Calculated properties

- Pd2CuSn4 (R-3m), at 3 GPa: DFT (r2SCAN) (remark: without LO-TO splitting) highest-frequency Γ mode without LO–TO splitting 229 cm-1
- baddeleyite-type scandium oxide fluoride, hole-type charge carriers: HSE06 + spin-orbit coupling maximum PF/τ at 300 K 44 ×10¹⁰ W/(m K² s), maximum PF/τ at 600 K 82 ×10¹⁰ W/(m K² s), maximum PF/τ at 900 K 95 ×10¹⁰ W/(m K² s)
- Cd₃SeS₂ (Cc): G0W0 with spin-orbit coupling calculated electronic band gap 2.0 eV
- K6FeBr8 (I4/mmm): r2SCAN+U+rVV10 mean Fe spin magnetic moment including the spin polarization it induces 4 μ_B
- KRbNaBiF₆ (F4̄3m): N12-SX mean atomic volume 18 Å3/atom
- Mg₂GaSbN₄ (Pc): DD-r2SCANH with spin-orbit coupling calculated electronic band gap 3.5 eV
- Ca₂Pt₂AlSn₃ intermetallic (Cm): DFT (r2SCAN) EFG Vzz (Al) 3.59 ×10²¹ V/m², EFG asymmetry (Al) 0.03, magnitude of the Al quadrupole coupling constant 12.7 MHz, highest nuclear quadrupole resonance frequency of aluminum 3.81 MHz
- CuScHfS₄ (copper scandium hafnium sulfide) (Imma), hole-type charge carriers: HSE06 + spin-orbit coupling maximum PF/τ at 300 K 11 ×10¹⁰ W/(m K² s), maximum PF/τ at 600 K 31 ×10¹⁰ W/(m K² s), maximum PF/τ at 900 K 53 ×10¹⁰ W/(m K² s)
- MgBeGeO₄ (I4̄): DFT (r2SCAN) hole effective mass in the ab plane 3.5 m₀, hole mass parallel to the c-axis 16 m₀
- C₁₄H₁₇N₃O₄S (P1̄): r2SCAN+rVV10 effective mass of holes at 17° to the b-axis 3.0 m₀, hole effective mass at 12° from [011] 12 m₀
- CaAcAgTe3 (P21/m), Zr on Ac's site: r2SCAN+rVV10 with HSE06 band edges ZPL energy for hole capture by the 0 charge state 1.09 eV, dFC (hole capture, initial charge state 0) 0.26 eV, mean energy of the phonons coupled to hole capture by a centre of charge 0 14 meV, lower bound on the Huang–Rhys factor S for hole capture in charge state 0 18.0, classical energy barrier for hole capture by multiphonon emission at charge 0 0.67 eV, Eem (radiative h⁺ capture, initial charge 0) 0.83 eV
- AgSn2TeSe2 (Cmc21): r2SCAN+rVV10 (ρλ)_max (worst transport axis) 129 ×10⁻¹⁶ Ω m²
- RbAg2SnCl8 (P-1): r2SCAN+rVV10 calculated band gap including spin-orbit coupling 0.00 eV
- Cd₆HfO₈ (cadmium hafnium oxide) (Fm3̄m): DFT (PBEsol) (remark: doubtful: the gap is so narrow that the bands may be crossed or inverted) calculated electronic band gap 0.1 eV
- ordered Mg₀.₅Zn₀.₅Se (Pmc2₁): DFT (r2SCAN) theoretical density 4.192 g cm⁻³, avg. NN distance rNN 2.485 Å, unit-cell parameter a 4.099 Å, b lattice parameter 7.134 Å, c-axis length 6.708 Å, average distance from the Se site to its 4 nearest neighbors 2.517 Å
- Ta₂NiSi₂ (tantalum nickel silicide) (C2/m), (001) surface plane, 8.0 Å thick layer: TASK N(E) within ~0.2 eV of EF 0.368 states/eV per atom
- YV2Ru2 (I4/mmm): DFT (r2SCAN) average interband contribution to Im(ε) in the 800–2500 nm range 38
- ScPt₅Si (scandium platinum silicide) (P4/mmm): DFT (r2SCAN) resistivity at 300 K with current parallel to a 8.5 μΩ-cm, resistivity parallel to c at 300 K 13 μΩ-cm
- Nb₅Rh₄Zn intermetallic (P4/mmm): DFT (r2SCAN) bare Drude plasma energy 5.88 eV, lowest of the three principal unscreened plasma energies 4.34 eV, lowest volume plasmon energy Ep 12.67 eV, solar absorptivity of the opaque material 35 %, visible light transmittance of a 10 nm film 14 %, width of the energy range where the principal components of Re ε differ in sign 0.00 eV
- Sr3Ni2P3 (Cmcm): DFT (r2SCAN) average Bader charge of Sr 1.36 e, average Bader charge of Ni -0.28 e, average Bader charge of P -1.17 e
- RhPdZnAl (P4mm): DFT (PBEsol) (remark: doubtful) Drude plasma energy ħω_p along the c axis 4.529 eV
- Li₈N₂Te (I4₁md), fluorine at the tellurium position: hybrid DFT (HSE06) trap level Et − Ev (+1/0) 1.70 eV, trap depth Ec − Et (+1/0) 1.68 eV, trap level Et − Ev (0/−1) 2.29 eV, trap depth Ec − Et (0/−1) 1.10 eV
- Hf₃Rh₅ intermetallic (Pbam): DFT (r2SCAN) CIELAB lightness L* 77, CIE a* 2, CIELAB b* (+ yellow, − blue) 4, CIELAB chroma C* 5
- Sr₂AuGa₇ intermetallic (P4̄m2): DFT (r2SCAN) mean atomic volume 21 Å3/atom
- La₂Ag₂O₅ (lanthanum silver oxide) (C2/m): SevenNet-l3i5 (machine-learned potential) lowest zone-center optical phonon frequency (negative if imaginary) 61.07 cm-1
- WMo₂Se₃Te₃ (Cm), freestanding sheet, 2-layer: vdW-DF-cx calculated electronic band gap 1.1 eV
- Ba₄Eu₄Zn₃PtO₁₅ (P6₃mc): DFT (r2SCAN) formation energy per atom -2.5 eV per atom
- Cs₂Mg₃Br₈ (cesium magnesium bromide) (C2/m): hybrid DFT (HSE06) calculated electronic band gap 5.0 eV
- Al(110)/In₂O₃(110) junction, lattice match 2: r2SCAN+rVV10 shortest nearest-neighbor distance across the interface 1.75 Å, interface dipole barrier 0.211 eV
- K₂UBr₅ (potassium uranium bromide) (Pnma): r2SCAN+U energy above the ground-state hull 0.0 meV per atom, theoretical density 4.51 g cm⁻³
- Ca₂ThSi₈O₂₀ (I422), phosphorus at the silicon position: r2SCAN with HSE06 band edges trap level Et − Ev (+1/−1) 5.06 eV, trap depth Ec − Et (+1/−1) 1.74 eV
- SnO (stannous oxide) (P4/nmm), magnesium interstitial migration, tetragonal, 2+ charge state: hybrid DFT (HSE06) (remark: r2SCAN's barrier changed by +0.50 eV from the smaller supercell to the larger, so it may not be converged in the cell's size) migration energy (Em) for three-dimensional transport 1.25 eV